Simulation summary

Task: estimate the r2SCAN result for ScZrCoCu (F-43m).
Answer: scandium 3d occupation number per atom 1.9, mean energy of the filled scandium 3d states measured from the Fermi level -1.95 eV, zirconium 4d occupation number per atom 3.3, mean energy of the filled zirconium 4d states measured from the Fermi level -2.10 eV, cobalt 3d occupation number per atom 7.8 and mean energy of the filled cobalt 3d states measured from the Fermi level -2.14 eV

Task: estimate the r2SCAN, from the optical spectrum result for Fe<sub>9</sub>Co<sub>7</sub> (#221).
Answer: Drude plasma frequency 6.57 eV